{"formula": "Au2 Mn1", "sg": "C2/m, monoclinic", "xc": "hybrid DFT (HSE06)", "volume of the unit cell [Å³]": 102.9, "number of atoms in the cell": 6}
{"formula": "O5 Si1 Sn1 Zn1", "sg": "C2/c, monoclinic", "xc": "r²SCAN+rVV10", "cell volume (32 atoms) [Å³]": 393.0}
{"formula": "Am1 Ba3 Mn1 S6", "sg": "R-3c, rhombohedral", "xc": "r²SCAN+rVV10", "volume of the unit cell (hexagonal axes, 66 atoms) [Å³]": 1700, "volume per atom [Å³]": 25.75}
{"formula": "Al1 O4 Sb1", "sg": "P-421m, tetragonal", "xc": "DFT (PBE)", "conventional cell volume [Å³]": 127.4, "number of atoms in the cell": 12}